First-principles data

moganite (SiO2) (C2/c); r²SCAN; density: 2.63 g/cm³; energy above competing phases: -388 meV/atom; cohesive energy: 6.47 eV/atom [lab value: SiO2 (hexagonal quartz-like): density = 2.65 g/cm³; SiO2 (α): cohesive energy = 1851 kJ/mol (0 K, from formation enthalpies)]
Ta(CN<sub>2</sub>)N (Pmn2<sub>1</sub>); r2SCAN+rVV10; density: 6.63 g/cm³; energy above competing phases: 139 meV/atom; cohesive energy: 6.66 eV/atom